[AM05+SOC] Sc2SbTe (space group P-6m2): electronic density of states near the Fermi level (within about 0.2 eV) = 0.516 states/eV per atom, mean magnitude of the group velocity on the Fermi surface = 4.099 10⁵ m/s
[hybrid DFT (HSE06)] Pd5Zn6 (space group C2/m), (110) surface plane, thickness t = 10.5 Å: electronic density of states near the Fermi level (within about 0.2 eV) = 0.261 states/eV per atom